Calculated properties

Compound, Symmetry, Method, Result
Hf2Zr5InC6Bi, P3m1, r²SCAN, total magnetic moment 0.00 μB per formula unit
CeBi2O4Cl, No. 123, r2SCAN+U, net magnetic moment 0.00 μB per formula unit
Cs2Pb2Si4O11, No. 1, r²SCAN, net magnetic moment per formula unit 0.00 μB
Ti2CuBe3, No. 166, r²SCAN, net moment 2.36 μB per formula unit
Fe2TaGa, No. 225, r²SCAN, net moment 0.00 μB per formula unit
LiGdHfO4, P4/nmm, r²SCAN, magnetic moment 0.00 μB/formula unit
Mg2CoCuAl4, No. 38, r²SCAN, total magnetic moment per formula unit 0.00 μB
barium monosilicide, No. 63, optB86b-vdW, total spin moment 0.00 μB per formula unit